Simulation summary

PbEuSe2 (space group P4/mmm) / r²SCAN / shear modulus: 28 GPa / Young's modulus: 70 GPa
Cs4UO5 (space group I4/m) / r2SCAN+rVV10 / shear modulus: 9 GPa / Young's modulus: 24 GPa
TlSc2Ga3O9 (space group P6_3cm) / r²SCAN / shear modulus: 73 GPa / Young's modulus: 193 GPa
ScFeCo5P4 (space group Amm2) / r²SCAN / shear modulus: 115.5 GPa / Young's modulus: 294 GPa
Y3Ni2BC4 (space group I4mm), no spin / r²SCAN / shear modulus: 81 GPa / Young's modulus: 208 GPa
Ca2Rh5B4 (space group Fmmm) / r²SCAN / shear modulus: 89 GPa / Young's modulus: 227 GPa
Na4SiS4 (space group P-42_1c) / GGA-PBE / shear modulus: 10 GPa / Young's modulus: 25 GPa
LuC (space group Pm-3m) / r²SCAN / shear modulus: 37 GPa / Young's modulus: 98 GPa